DFT results

crystal; space group; theory; result; experiment
CaNb2Ru3; No. 123; r²SCAN; "intraband plasma frequency Ωp 2.4 eV; RMS Fermi speed 0.34 ×10⁶ m/s; density of states at the Fermi level for both spins 0.32 per eV per atom; Eliashberg coupling constant λ 0.22; transport e-ph coupling strength (λtr) 0.20; median phonon energy weighted by α_tr²F(ω)/ω 19 meV"; -
Y3Mg3PdGe2; No. 189; r²SCAN; "plasma energy ħω_p along a 1.6 eV; ħω_p,c 3.4 eV"; -
Sc8Te; No. 189; PBEsol + spin-orbit coupling; "intraband plasma frequency Ωp 2.3 eV; RMS Fermi speed 0.21 ×10⁶ m/s; ω_log 16 meV; root-mean-square phonon energy ħω_2 weighted by electron–phonon coupling 18 meV; EPC constant λ × second moment of the phonon energy ⟨ω²⟩ 110 meV²; median phonon energy weighted by α²F(ω)/ω 16 meV"; -
CsCl-type NiAl; -; r²SCAN; "intraband plasma frequency Ωp 7.3 eV; RMS Fermi speed 0.78 ×10⁶ m/s; ω_log 20 meV; root-mean-square phonon energy ħω_2 weighted by electron–phonon coupling 24 meV; EPC constant λ × second moment of the phonon energy ⟨ω²⟩ 160 meV²; median phonon energy weighted by α²F(ω)/ω 19 meV"; -
CaRu2P2; No. 139; r²SCAN; "intraband plasma frequency Ωp 4.2 eV; RMS Fermi speed 0.66 ×10⁶ m/s; density of states at the Fermi level for both spins 0.25 per eV per atom; Eliashberg coupling constant λ 0.29; transport e-ph coupling strength (λtr) 0.32; median phonon energy weighted by α_tr²F(ω)/ω 18 meV"; -
LaNi; Cmcm; r²SCAN; "plasma energy ħω_p along a 4.7 eV; ħω_p,b 3.4 eV; ħω_p,c 5.3 eV"; -
La3Ir2B2N3; I4/mmm; r²SCAN; "intraband plasma frequency Ωp 3.2 eV; RMS Fermi speed 0.50 ×10⁶ m/s; ω_log 23 meV; root-mean-square phonon energy ħω_2 weighted by electron–phonon coupling 38 meV; EPC constant λ × second moment of the phonon energy ⟨ω²⟩ 650 meV²; median phonon energy weighted by α²F(ω)/ω 20 meV"; -
hcp Hf; P63/mmc; PBEsol + spin-orbit coupling; "intraband plasma frequency Ωp 4.1 eV; RMS Fermi speed 0.43 ×10⁶ m/s; density of states at the Fermi level for both spins 0.74 per eV per atom; Eliashberg coupling constant λ 0.42; transport e-ph coupling strength (λtr) 0.47; median phonon energy weighted by α_tr²F(ω)/ω 11 meV"; electron–phonon coupling constant 0.34 (by McMillan's formula)
rock-salt ScAs; -; r²SCAN; "intraband plasma frequency Ωp 2.6 eV; RMS Fermi speed 0.71 ×10⁶ m/s; density of states at the Fermi level for both spins 0.11 per eV per atom; Eliashberg coupling constant λ 0.10; transport e-ph coupling strength (λtr) 0.11; median phonon energy weighted by α_tr²F(ω)/ω 28 meV"; -
FeIr4; I4/m; GGA-PBEsol; "plasma energy of the carriers of each spin 3.0 eV; Fermi-level DOS for each spin direction 0.47 per eV per atom; EPC constant λ (each spin) 0.44; transport e-ph coupling strength for each spin direction 0.45"; -
Sc2MgRh3; No. 123; r²SCAN; "intraband plasma frequency Ωp 4.9 eV; RMS Fermi speed 0.69 ×10⁶ m/s; density of states at the Fermi level for both spins 0.31 per eV per atom; Eliashberg coupling constant λ 0.11; transport e-ph coupling strength (λtr) 0.11; median phonon energy weighted by α_tr²F(ω)/ω 17 meV"; -
YScIn6; No. 123; r²SCAN; "intraband plasma frequency Ωp 6.1 eV; RMS Fermi speed 0.81 ×10⁶ m/s; density of states at the Fermi level for both spins 0.51 per eV per atom; Eliashberg coupling constant λ 0.50; transport e-ph coupling strength (λtr) 0.51; median phonon energy weighted by α_tr²F(ω)/ω 12 meV"; -
PdSb2; Pa-3; r²SCAN; "intraband plasma frequency Ωp 2.9 eV; RMS Fermi speed 0.51 ×10⁶ m/s; density of states at the Fermi level for both spins 0.29 per eV per atom; Eliashberg coupling constant λ 0.29; transport e-ph coupling strength (λtr) 0.28; median phonon energy weighted by α_tr²F(ω)/ω 13 meV"; -
La2Ni3Si2; No. 14; GGA-PBEsol; "intraband plasma frequency Ωp 1.8 eV; RMS Fermi speed 0.19 ×10⁶ m/s; density of states at the Fermi level for both spins 0.62 per eV per atom; Eliashberg coupling constant λ 0.48; transport e-ph coupling strength (λtr) 0.48; median phonon energy weighted by α_tr²F(ω)/ω 12 meV"; -
half-Heusler NiZnSb; -; r²SCAN; "intraband plasma frequency Ωp 6.8 eV; RMS Fermi speed 0.91 ×10⁶ m/s; ω_log 14 meV; root-mean-square phonon energy ħω_2 weighted by electron–phonon coupling 17 meV; EPC constant λ × second moment of the phonon energy ⟨ω²⟩ 92 meV²; median phonon energy weighted by α²F(ω)/ω 16 meV"; -
Ti3GeN2; No. 194; r²SCAN; "intraband plasma frequency Ωp 3.6 eV; RMS Fermi speed 0.37 ×10⁶ m/s; ω_log 31 meV; root-mean-square phonon energy ħω_2 weighted by electron–phonon coupling 40 meV; EPC constant λ × second moment of the phonon energy ⟨ω²⟩ 860 meV²; median phonon energy weighted by α²F(ω)/ω 30 meV"; -
Zr6GaBi2; P-62m; PBEsol + spin-orbit coupling; "intraband plasma frequency Ωp 2.0 eV; RMS Fermi speed 0.32 ×10⁶ m/s; ω_log 15 meV; root-mean-square phonon energy ħω_2 weighted by electron–phonon coupling 18 meV; EPC constant λ × second moment of the phonon energy ⟨ω²⟩ 52 meV²; median phonon energy weighted by α²F(ω)/ω 18 meV"; -
BaZnIn2Sn; No. 107; r²SCAN; "plasma energy ħω_p along a 3.8 eV; ħω_p,c 2.4 eV"; -
MoNiP2; No. 194; r²SCAN; "intraband plasma frequency Ωp 3.4 eV; RMS Fermi speed 0.48 ×10⁶ m/s; ω_log 23 meV; root-mean-square phonon energy ħω_2 weighted by electron–phonon coupling 28 meV; EPC constant λ × second moment of the phonon energy ⟨ω²⟩ 200 meV²; median phonon energy weighted by α²F(ω)/ω 20 meV"; -
La2GaP; No. 63; r²SCAN; "intraband plasma frequency Ωp 2.3 eV; RMS Fermi speed 0.34 ×10⁶ m/s; ω_log 12 meV; root-mean-square phonon energy ħω_2 weighted by electron–phonon coupling 15 meV; EPC constant λ × second moment of the phonon energy ⟨ω²⟩ 79 meV²; median phonon energy weighted by α²F(ω)/ω 11 meV"; -
ZrNi2Si2; No. 139; r²SCAN; "intraband plasma frequency Ωp 5.4 eV; RMS Fermi speed 0.54 ×10⁶ m/s; ω_log 22 meV; root-mean-square phonon energy ħω_2 weighted by electron–phonon coupling 26 meV; EPC constant λ × second moment of the phonon energy ⟨ω²⟩ 210 meV²; median phonon energy weighted by α²F(ω)/ω 19 meV"; -
MnPd4Au3; No. 139; GGA-PBEsol; "Drude plasma energy ħω_p in the majority-spin channel 4.5 eV; Fermi-level DOS of majority-spin electrons 0.21 per eV per atom; λ (majority spin) 0.11; transport EPC parameter in the majority spin channel 0.10; plasma frequency of the minority-spin carriers 2.8 eV; N(EF) for minority spin 0.19 per eV per atom"; -
Zr5C3As2; No. 166; r²SCAN; "intraband plasma frequency Ωp 4.0 eV; RMS Fermi speed 0.49 ×10⁶ m/s; density of states at the Fermi level for both spins 0.40 per eV per atom; Eliashberg coupling constant λ 0.52; transport e-ph coupling strength (λtr) 0.58; median phonon energy weighted by α_tr²F(ω)/ω 25 meV"; -
Mg4Ir2GeSi; P-6m2; PBEsol + spin-orbit coupling; "intraband plasma frequency Ωp 4.8 eV; RMS Fermi speed 0.76 ×10⁶ m/s; density of states at the Fermi level for both spins 0.26 per eV per atom; Eliashberg coupling constant λ 0.26; transport e-ph coupling strength (λtr) 0.28; median phonon energy weighted by α_tr²F(ω)/ω 15 meV"; -